Calculated properties

formula & symmetry & case & functional & remark & result & measured \\
\hline
Ag$_6$SnTe$_4$ & Fmm2 & - & r²SCAN+rVV10 & - & vibrational free energy at 50 K 12 meV per atom; vibrational free energy at 100 K 1 meV per atom; vibrational free energy at 200 K -35 meV per atom; vibrational free energy at 298 K -84 meV per atom; vibrational free energy at 600 K -279 meV per atom; vibrational free energy at 1000 K -597 meV per atom & - \\
Y$_3$RuRh$_2$ & P4/mmm & - & r2SCAN & - & absorption cross section per unit volume of a small sphere in water from 400 to 700 nm 21 μm²/μm³; absorption cross section per unit volume of a small sphere in water from 700 to 1350 nm 6.5 μm²/μm³ & - \\
Mg$_3$ZnS$_4$ & P-43m & neutral sulfur vacancy, S-rich conditions & r2SCAN & - & unrelaxed defect formation energy 4.88 eV; change in net magnetisation 0.0 Bohr magnetons & - \\
Ca4Cu3Al & Pmm2 & - & r2SCAN & - & Ca-3d N(E$_F$) per eV per Ca atom 0.51; Cu-3d N(E$_F$) per eV per Cu atom 0.068; Al-3p N(E$_F$) per eV per Al atom 0.90 & - \\
PdF$_4$ & Fdd2 & substitutional sulfur impurity at the fluorine site, 16b position, fractional coordinates 0.11, 0.09, 0.78, equilibrated with the material's decomposition products & r²SCAN with HSE06 band edges & further charges may be stable & defect formation energy at mid-gap 7.41 eV & - \\
A-site-ordered perovskite SrCu$_3$Sn$_4$O$_{12}$ & - & - & Boltzmann equation in r²SCAN+U+rVV10 & - & mean phonon linewidth normalized by frequency (Γ/ω) at T = 300 K in r2SCAN+U with dispersion corrections 1.02 % & - \\
BaAu$_2$SnS$_4$ & I222 & - & r²SCAN+rVV10 & without LO-TO splitting & highest phonon wavenumber at q = 0 (without LO–TO splitting) 343 cm⁻¹ & - \\
Ni$_4$RhCu$_4$ & I4/mmm & - & r2SCAN & - & unscreened plasma energy of the conduction electrons 5.54 eV; smallest principal value of unscreened ħω_p 5.47 eV; localized surface plasmon resonance quality factor −ε$_1$/ε$_2$ at 633 nm 0.76; total solar absorptance of an opaque surface 28 %; T$_{vis}$ of a 10 nm film 26 %; hyperbolic bandwidth 0.00 eV & - \\
BaMnCuAsTe & P4/nmm & - & r²SCAN+rVV10 & - & largest atomic magnetic moment 3.94 Bohr magnetons; volume magnetization μ$_{0M}$ 0.00 T; ferromagnetic stabilization energy relative to the lowest competing magnetic order -431 meV per magnetic atom & - \\
Ta$_6$S(10-1) (C2/c) contact on HfO$_2$(001) (P4$_2$/nmc) & - & - & r²SCAN+rVV10 with HSE06 band edges & this method failed a lab check: a barrier's change between two metals on one substrate & n-type Schottky barrier height 1.50 eV; p-type Schottky barrier height 4.80 eV & - \\
Pb$_2$ZrTiO$_6$(110) (I4mm) [perovskite (100)]/Te(10-10) (P3$_1$21) interface & - & - & r²SCAN+rVV10 with HSE06 band edges & - & VBO (Pb$_2$ZrTiO$_6$ relative to Te) -1.30 eV & - \\
LaAgNb2O7 & I-4m2 & - & r2SCAN & - & net magnetization 0.00 Bohr magnetons per atom & - \\
Ba$_2$TiO$_4$ & I4/mmm & - & r2SCAN & - & bulk modulus B 114 GPa & - \\
Cs2PbF6 & P-3m1 & - & vdW-DF3-opt2 & - & wavenumber of the lowest-lying optical phonon at the Brillouin zone centre (negative if imaginary) 61.89 cm⁻¹ & - \\
CaInUCl$_6$ & P-31c & - & r²SCAN+U & - & unsigned quadrupole coupling constant (QCC) of In 3.94 MHz; frequency of the uppermost In NQR line 0.657 MHz; main component V$_{zz}$ of the EFG tensor at Cl -3.59 ×10²¹ V/m²; asymmetry parameter of the electric field gradient at Cl 0.34; unsigned quadrupole coupling constant (QCC) of Cl 7.10 MHz; frequency of the uppermost Cl NQR line 3.62 MHz & - \\
TiVC & Pnma & - & r2SCAN & metallic, and in good metals electrons carry most of the heat & B/G 1.70; speed of sound (longitudinal) 8.06 km/s; sound velocity v$_T$ (shear mode) 4.63 km/s; average elastic wave velocity v$_m$ 5.14 km/s; Debye temperature θ$_D$ 670 K; minimum lattice thermal conductivity 1.8 W/m-K & - \\
Sc4Al3Si & Pmm2 & - & r2SCAN & - & optical reflectivity R at 450 nm 44 %; optical reflectivity R at 550 nm 44 %; optical reflectivity R at 633 nm 48 %; optical reflectivity R at 650 nm 48 % & - \\
C$_5$H$_{12}$CdCl$_3$N & Cc & - & r²SCAN+rVV10 shifted to the HSE06 gap & - & refractive index along the b axis at 589 nm 1.71; refractive index at 589 nm in a direction 31° from the a axis 1.72; principal refractive index at 589 nm (axis inclined 27° to c) 1.73 & - \\
Zn$_5$Al$_7$ & Pmm2 & - & r2SCAN & - & hyperbolic bandwidth 0.00 eV; average interband ε₂ between 800 and 2500 nm 54 & - \\
LaRhPdAl2 & P4/nmm & - & r2SCAN & - & CIELAB lightness 80; a* (CIELAB colour) 0.00; CIE 1976 b* coordinate 9; C* 9 & - \\
Cd$_{0.6875}$Mg$_{0.3125}$S$_{0.5625}$Se$_{0.4375}$/MgS$_{0.5}$Se$_{0.3125}$Te$_{0.1875}$ heterojunction on a (001) InP substrate & - & - & HSE06 + spin-orbit coupling & - & CBO (MgS$_{0.5}$Se$_{0.3125}$Te$_{0.1875}$ relative to Cd$_{0.6875}$Mg$_{0.3125}$S$_{0.5625}$Se$_{0.4375}$) 0.954 eV; VBO (Cd$_{0.6875}$Mg$_{0.3125}$S$_{0.5625}$Se$_{0.4375}$ relative to MgS$_{0.5}$Se$_{0.3125}$Te$_{0.1875}$) -0.0995 eV; theoretical band gap E$_g$ of Cd$_{0.6875}$Mg$_{0.3125}$S$_{0.5625}$Se$_{0.4375}$ 2.28 eV; theoretical band gap E$_g$ of MgS$_{0.5}$Se$_{0.3125}$Te$_{0.1875}$ 3.14 eV & - \\
BaGa$_{12}$O$_{19}$ & P6$_3$mc & - & r2SCAN & - & density 6.31 g/cm³; signed distance to the hull of all other phases (positive above) 0 meV per atom; cohesive energy 4.99 eV per atom & - \\
CaP$_4$O$_{11}$ & Cmce & substitutional chlorine impurity at the oxygen site, 8f lattice site located at 0, 0.13, 0.4 & r²SCAN with HSE06 band edges & - & E$_{ZPL}$ (hole capture, initial charge -1) 3.94 eV; relaxation energy E$_{rel}$ (hole capture, initial charge -1) 1.83 eV; mean energy of the phonons coupled to hole capture by a centre of charge -1 60 meV; crossing-point barrier for nonradiative multiphonon hole capture by the center in charge state -1 0.60 eV; PL peak position for radiative hole capture by the -1 charge state 2.10 eV; emission linewidth at 300 K for hole capture by the -1 charge state 0.86 eV & - \\
Y$_5$Ir$_2$Sb & I4/mcm & - & r2SCAN & - & absorption cross section per unit volume of a small sphere in water from 400 to 700 nm 16 μm²/μm³; absorption cross section per unit volume of a small sphere in water from 700 to 1350 nm 6.9 μm²/μm³ & - \\
CoIr$_2$ & Cm & - & r2SCAN & - & plasma frequency 5.27 eV; Fermi velocity v$_F$ (rms) 4.12 ×10⁵ m/s; ρ·λ 8.13 ×10⁻¹⁶ Ω m²; minimum plasma energy ħω_p 4.35 eV; highest plasma frequency ω$_p$ in any direction 6.47 eV; resistivity × MFP along the best axis 6.06 ×10⁻¹⁶ Ω m² & - \\
Tm$_2$MoO$_6$ & C2/c & - & r2SCAN & - & average Bader charge of Tm 2.24 e; average Bader charge of Mo 2.81 e; average Bader charge of O -1.22 e & - \\
Fr$_3$Ge$_2$Cl$_7$ & I4/mmm & - & r²SCAN+rVV10 & - & E$_{hull}$ 24 meV per atom; density 4.58 g/cm³; spin-orbit-corrected formation energy per atom -1.671 eV per atom & - \\
KRb₃Li₄Te₄ & I4mm, No. 107 & -1.5% biaxial strain in the (001) plane, other dimensions held & N12 & - & theoretical E$_{gap}$ 2.19 eV & - \\
Ga2O3 & C2/m & - & HSE06 & - & theoretical E$_g$^dir 2.913 eV & Ga2O3 (β, C2/m): smallest direct gap = 4.9 eV (ARPES) \\
Zn$_2$CrN$_3$ & Cmc2$_1$ & T = 300 K & r2SCAN & - & wavenumber below which vibrational modes carry 50% of the heat current 61 cm⁻¹; wavenumber below which vibrational modes carry 90% of the heat current 107 cm⁻¹ & - \\
Nb$_4$CoSi & P4/mcc & - & r2SCAN & - & optical reflectivity R at 450 nm 56 %; optical reflectivity R at 550 nm 59 %; optical reflectivity R at 633 nm 59 %; optical reflectivity R at 650 nm 59 % & - \\
Cd$_3$PCl$_3$ & Pnma & - & r²SCAN+rVV10 & - & average Bader charge of Cd 0.91 e; average Bader charge of P -0.74 e; average Bader charge of Cl -0.67 e & - \\